Calculated properties

Compound; Symmetry; System; Theory; Energy barrier for 3D migration [eV]
rhombohedral Al4C3; R-3m; Al migration by the vacancy mechanism, charge: 3, path: the easiest that leads in all three directions; r²SCAN on a learned potential's paths; 5.58
ω-Zr; P6/mmm; Zr vacancy (Vac_Zr) diffusion, path: the easiest that leads in all three directions; r²SCAN on a learned potential's paths; 0.36
tetragonal BaO₂; -; Ba vacancy (Vac_Ba) diffusion, ion charge: 2, path: the easiest that leads in all three directions; r²SCAN on a learned potential's paths; 2.03
Ni₂Co; Immm; Ni vacancy (Vac_Ni) diffusion, path: the easiest that leads in all three directions; r²SCAN on a learned potential's paths; 1.28
tetragonal scheelite BiVO4; I41/a; Bi migration by the vacancy mechanism, charge: 3, path: the easiest that leads in all three directions; r²SCAN on a learned potential's paths; 2.67